Calculated properties

Task: estimate the r2SCAN+rVV10 result for MgNiAl6V8O32 (space group P1).
Answer: net moment per formula unit 0.00 μB

Task: estimate the r2SCAN result for YHgP₃O₉ (space group P6̄c2).
Answer: magnetic moment 0.00 μB per formula unit

Task: estimate the r2SCAN result for V3GeC (space group Cmcm).
Answer: total magnetic moment 0.00 μB/formula unit

Task: estimate the r2SCAN result for Mn₂PtN (space group Pmmn).
Answer: magnetic moment per formula unit 0.00 μB

Task: estimate the r2SCAN result for Ti2Ni3Pt3 (space group P63/mmc).
Answer: magnetic moment 0.00 μB/formula unit

Q: What does r2SCAN+rVV10 give for TlTaSe₃ (space group Pnma)?
A: The total magnetic moment per formula unit is 0.00 μ_B.

Q: What does vdW-DF-cx give for Sr2VWO6 (space group Fm-3m) (remark: not the ground state)?
A: The total magnetic moment is 0.81 μB/formula unit.

Task: estimate the HSE06 result for LuTeBr (space group Pmmn).
Answer: total magnetic moment 0.00 μB/formula unit

Task: estimate the PBEsol result for CrGa₂Sb₂ (space group Ibam) (remark: other calculations of this phase find no net moment).
Answer: total magnetic moment 1.93 μB/formula unit

Task: estimate the LDA result for Ba₂CaRuSe₆ (space group I4/m).
Answer: net moment per formula unit 0.00 μB

Task: estimate the r2SCAN result for Ba₃Te₂O₉ (space group P6₃/mmc).
Answer: magnetic moment 0.00 μB/formula unit

Task: estimate the PBE result for Sr₃Cr₂O₈ (space group R3̄m).
Answer: total spin moment per formula unit 2.00 μB

Q: What does r2SCAN+rVV10 give for VO2 (space group P63/mmc) (remark: the magnetic order is undecided)?
A: The total magnetic moment per formula unit is 0.84 μB.

Task: estimate the r2SCAN result for ThNiSn (space group F4̄3m).
Answer: total spin moment 0.00 μB per formula unit

Task: estimate the r2SCAN+U result for Zn₃FeO₄ (space group P4/mmm) (remark: the magnetic order is undecided).
Answer: total magnetic moment 0.00 μB per formula unit

Q: What does HSE06 give for ZrSnSe₄ (space group P2/m)?
A: The total spin moment per formula unit is 0.00 μB.